1. Zr8Te2S [C2/m]: DFT-r2SCAN volume of the unit cell 488.8 Å³, number of atoms in the cell 22
2. Ta2MoMn [Fm-3m, cubic]: DFT-HSE06 volume of the unit cell 245.6 Å³, number of formula units Z 4
3. Sn2GeSi21 [Cmm2]: DFT-PBE volume of the unit cell 1097 Å³, number of atoms in the cell 48
4. BaScIr6Si4 [P6/mmm, hexagonal]: DFT-PBEsol volume of the unit cell 196.3 Å³, number of atoms in the cell 12
5. Cu3NS4 [I-42m]: r²SCAN+D3(BJ) volume of the unit cell (Z = 2) 245.1 Å³, volume per atom 15.32 Å³
6. Mg15NiSi16As32 [P2, monoclinic]: DFT-r2SCAN volume of the unit cell 1485 Å³, number of atoms in the cell 64, volume per atom 23.20 Å³
7. Ga4Sb3Se4 [P312, trigonal]: r²SCAN+D4 volume of the unit cell (Z = 2) 652.1 Å³, volume per atom 29.64 Å³
8. CaO: rev-vdW-DF2 volume of the unit cell 112.0 Å³, number of formula units Z 4